First-principles data

Q: What does MACE-MPA-0 (machine-learned potential) give for Cr2Ni2C [R-3m]?
A: The shear modulus (Hill average) is 64.57 GPa, the Young's modulus (Hill average) is 172.8 GPa, the elastic constant C11 is 260.2 GPa, the elastic constant C12 is 124.1 GPa, the elastic constant C13 is 132.1 GPa and the elastic constant C33 is 313.5 GPa.

Task: estimate the PET-MAD-S 1.6 (machine-learned potential) result for InGaMo2O8 [P-3m1].
Answer: shear modulus (Hill average) 23.14 GPa, Young's modulus (Hill average) 58.14 GPa, elastic constant C11 113.5 GPa, elastic constant C12 52.76 GPa, elastic constant C13 16.92 GPa and elastic constant C33 35.02 GPa

Task: estimate the PET-OMat-S (machine-learned potential) result for Y3Ru2Zn [P4/mmm].
Answer: shear modulus (Hill average) 31.42 GPa, Young's modulus (Hill average) 83.59 GPa, elastic constant C11 148.5 GPa, elastic constant C12 65.82 GPa, elastic constant C13 50.14 GPa and elastic constant C33 117.3 GPa

Q: What does SevenNet-l3i5 (machine-learned potential) give for Ag2AlFeS4 [I-4]?
A: The shear modulus (Hill average) is 15.51 GPa, the Young's modulus (Hill average) is 42.57 GPa, the elastic constant C11 is 70.94 GPa, the elastic constant C12 is 50.75 GPa, the elastic constant C13 is 47.51 GPa and the elastic constant C33 is 66.77 GPa.